Simulation summary

* MnRu2O6 (P-31m): r²SCAN+U net spin moment 0.11 μ_B/atom
* NbVF6 (P1): r²SCAN+U net spin moment 0.50 μ_B/atom
* tetragonal Li2BaAs2 (I4/mmm): HSEsol net spin moment 0.00 μ_B/atom
* tetragonal Pt4SbSe3 (P-42m): DFT (r2SCAN) net spin moment 0.00 μ_B/atom
* orthorhombic Fe3IrP2 (Pmc21): DFT (r2SCAN) net spin moment 0.00 μ_B/atom
* rhombohedral HgBi2Po2Te2 (R-3m): optB88-vdW net spin moment 0.00 μ_B/atom
* rhombohedral RbNaSi2H6 (R-3): DFT (r2SCAN) net spin moment 0.00 μ_B/atom
* hexagonal VO (P-62m): DFT (r2SCAN) net spin moment 0.00 μ_B/atom
* tetragonal Ca5InSb2 (I4/mcm): r²SCAN+rVV10 net spin moment 0.04 μ_B/atom
* orthorhombic Ag2HgSeBr2 (Cmc21): r²SCAN+rVV10 net spin moment 0.00 μ_B/atom
* CsK4F5 (I4/m): DFT (r2SCAN) net spin moment 0.00 μ_B/atom
* hexagonal Fe6GeAs2 (P-62m): DFT (PBE) net spin moment 1.26 μ_B/atom